Computed values

NpIrSn (Amm2) by DFT (r2SCAN) → largest spin moment within a sphere 3.61 μB
BaPt4As6 (C2/c), electrons by r²SCAN + spin-orbit coupling (remark: The undoped crystal's own electrons and holes change the coefficient by 10 μV/K or more up to 10¹⁸ per cm³ at 600 K and up to 10¹⁹ at 900 K, and the second set's often at heavier doping and lower temperature too. Those values hang on the gap, and on giving electrons and holes the same relaxation time. r2SCAN usually makes a gap too narrow. HSE06 gives these bands a gap of 0.64 eV) → highest power factor over relaxation time (300 K) 5.5 ×10¹⁰ W/(m K² s), highest power factor over relaxation time (600 K) 16 ×10¹⁰ W/(m K² s), highest power factor over relaxation time (900 K) 28 ×10¹⁰ W/(m K² s)
tetragonal Sr2Ir4SnSb3 (P-4m2) by DFT (r2SCAN) → states at Fermi level with spin-orbit coupling 0.40 per eV per atom
SrZrN2 (P4/nmm) by DFT (r2SCAN) → distance to the next valence band 0.00 eV